First-principles data

crystal & space group & system & theory & E$_{vac}$ − E$_{CBM}$ [eV] \\
\hline
BaCa$_2$Se$_3$ & P$\bar{3}$m1, #164 & (10$\bar{1}$0)-oriented surface, terminated by Se (out of CaSe) over Ca (out of CaSe) and BaSe, from the bulk band edges & r²SCAN+rVV10 & 4.2 \\
SrNbVO$_6$ & P3, #143 & (10$\bar{1}$0)-oriented surface, terminated by half a plane of SrO$_2$ over Nb, from the bulk band edges & r²SCAN & 4.0 \\
La$_4$Ti$_3$O$_{12}$ & R$\bar{3}$, #148 & (10$\bar{1}$1)-oriented surface, terminated by O over Ti, from the bulk band edges & r²SCAN & 3.1 \\
Bi$_4$SiTe$_7$ & P$\bar{3}$m1, #164 & (0001)-oriented surface, terminated by Te over Bi and Te, from the bulk band edges & HSE & 4.2 \\
SrV2O6 & Pnma & (010) surface, ending in SrV2O6 over SrV2O6, from the bulk band edges & r²SCAN & 4.1 \\
InGaSe$_3$ & C2/m, #12 & isolated sheet, 2 layers & HSE03 & 4.9 \\
Sr$_2$SeS & P4/mmm, #123 & (001)-oriented surface, terminated by SrS over SrSe, from the bulk band edges & r²SCAN+rVV10 & 1.9 \\
Ba$_2$NH & R$\bar{3}$m, #166 & (0001)-oriented surface, terminated by half a plane of H over Ba, from the bulk band edges & r²SCAN & 2.2 \\